rhombohedral Ba₂PbB₆O₁₂ in R-3c / r²SCAN / bulk modulus K 51 GPa
hexagonal intermetallic Rh₃Ni in P6₃/mmc / PET-OMat-S (machine-learned potential) / bulk modulus K 225 GPa
Ca5ZnO6 in C2/m / r²SCAN / bulk modulus K 124 GPa
tetragonal strontium silver nitride Sr₄Ag₂N in I4/mmm / r²SCAN / bulk modulus K 33 GPa
triclinic C₄H₁₂O₁₀Sr in P-1 / r2SCAN+rVV10 / bulk modulus K 31 GPa
triclinic aluminum vanadium oxide AlVO₃ in P-1 / r2SCAN+U / bulk modulus K 239 GPa
tetragonal La₂RhPdP₂O₂ in P-4m2 / r²SCAN / bulk modulus K 101 GPa
orthorhombic barium indium oxide Ba₄InO₂ in Ima2 / r2SCAN+rVV10 / bulk modulus K 27 GPa